Calculated properties

Formula	Symmetry	Method	Result
Ni2MnS3	Imm2	r2SCAN	unit cell volume 214.0 Å³; number of atoms in the cell 12
trigonal BaIrSiO6	P312	HSE06	unit cell volume 123.7 Å³; number of formula units Z 1
tetragonal CdGa2GeN4	I-42m	vdW-DF2	unit cell volume 215.6 Å³; number of formula units Z 2
Ag3PSe4	Pmn21	HSE06	unit cell volume (16 atoms) 404.8 Å³
trigonal Y3MgSn2	P-31m	r2SCAN	unit cell volume 1018 Å³; number of atoms in the cell 36; volume per atom 28.27 Å³
CaAu2SiS4	I222	r2SCAN	unit cell volume (Z = 2) 374.8 Å³
orthorhombic ErAl3C3	Pnma	r2SCAN	unit cell volume (Z = 4) 344.7 Å³
HfAgZn2	F-43m	r2SCAN	unit cell volume 264.4 Å³; number of atoms in the cell 16; volume per atom 16.52 Å³
tetragonal Co2Ag5Al	P4mm	PBEsol	unit cell volume 118.0 Å³; number of atoms in the cell 8; volume per atom 14.75 Å³
BaSc2Te4	Pnma	r2SCAN	unit cell volume (Z = 4) 907.5 Å³
orthorhombic RuIr2	Immm	r2SCAN	unit cell volume (Z = 2) 83.76 Å³
rock-salt PbSe	Fm-3m	PET-MAD-S 1.6 (machine-learned potential)	unit cell volume (8 atoms) 236.6 Å³; volume per atom 29.58 Å³
tetragonal La6Zn4AlSn	I4/mmm	r2SCAN+SOC	unit cell volume 658.3 Å³; number of formula units Z 2; volume per atom 27.43 Å³
TeSeMoO9	Amm2	SevenNet-l3i5 (machine-learned potential)	unit cell volume (Z = 2) 325.7 Å³
K3Sr2PaO6	C2/m	r2SCAN	unit cell volume (Z = 2) 427.7 Å³
tetragonal Ti2V2N	P4/mmm	PBEsol	unit cell volume (5 atoms) 64.32 Å³; volume per atom 12.86 Å³
CaCuMgSi2	I-4m2	r2SCAN	unit cell volume 183.8 Å³; number of atoms in the cell 10
monoclinic SrGa4Se7	Pc	r2SCAN+rVV10	unit cell volume 631.4 Å³; number of formula units Z 2
orthorhombic BaPd2P	Cmmm	r2SCAN	unit cell volume (16 atoms) 340.8 Å³; volume per atom 21.30 Å³
Cu2ZnO2	P21212	r2SCAN	unit cell volume (80 atoms) 1001 Å³
MoSi	P213	TM	unit cell volume 113.7 Å³; number of atoms in the cell 8
Ru5Al	P-62m	PBEsol	unit cell volume (Z = 1) 80.66 Å³
rhombohedral Co4P4Se3S	R3	HSE06	unit cell volume (hexagonal axes) 503.7 Å³; number of formula units Z 3
rhombohedral LaIr3	R-3m	r2SCAN	unit cell volume (hexagonal axes) 669.5 Å³; number of formula units Z 9